First-principles data

* P2S3 in Pmn21, at 600 K: r2SCAN+rVV10 50% thermal conductivity accumulation frequency 76 cm⁻¹, 90% thermal conductivity accumulation frequency 203 cm⁻¹
* ZrTi2Zn9 in R-3m: DFT (r2SCAN) size of the Ti NMR quadrupolar coupling CQ 0.242 MHz, highest-frequency Ti NQR line 0.052 MHz
* KBH4 in P42/nmc, interstitial H, in equilibrium with the phases into which the crystal would decompose: r2SCAN with HSE06 band edges formation energy at the VBM for charge state +1 -1.28 eV, formation energy at the VBM for charge state 0 2.78 eV, formation energy at the VBM for charge state -1 7.21 eV
* HfZrO4 in P4/nbm, no. 125: DFT (r2SCAN) enthalpy of formation -3.73 eV/atom
* Li5PTe in P4/mmm, no. 123, in the Li5PSe lattice: OFR2 effective mass of electrons 0.45 m0
* FeOF3 in P-1, no. 2: r2SCAN+U+rVV10 Fe 3d PDOS per atom integrated over occupied states 5.5, occupied Fe 3d band center relative to the valence band maximum -7.27 eV, O 2p PDOS per atom integrated over occupied states 3.7, occupied O 2p band center relative to the valence band maximum -4.47 eV, F 2p PDOS per atom integrated over occupied states 5.7, occupied F 2p band center relative to the valence band maximum -4.40 eV
* VPt/germanium(111) interface: DFT (r2SCAN) interfacial energy 0.72 J/m^2
* Ag7Te2S2 in C2/m, no. 12: DFT (r2SCAN) imaginary part of the dielectric constant due to interband transitions at 3 eV 9.5, imaginary part of the dielectric constant due to interband transitions at 5 eV 7.3